Computed values

* AlLiSi [P63mc], wavelength: 250, thickness: 10: PBEsol reflectance (250 nm) 75 %, quasi-static Q_LSPR (−ε1/ε2) at 250 nm 1.78, CIELAB lightness 82, a* (redness/greenness) -5, CIELAB b* -5, chroma in the L*a*b* color space 7